Calculations on RbLiHfF6 (space group P-31c) with r2SCAN meta-GGA yield a unit cell volume (18 atoms) of 306.7 Å³ and a volume per atom of 17.04 Å³. With DFT-LDA, we obtain for B3 aluminum antimonide a volume of the conventional unit cell (Z = 4) of 230.3 Å³. Calculations on NaCaInF6 (space group P3) with SevenNet-l3i5 (machine-learned potential) yield a unit cell volume (Z = 1) of 109.2 Å³. Calculations on VInSbF6 (space group P3) with rVV10 yield a conventional cell volume of 149.0 Å³ and a number of atoms in the cell of 9.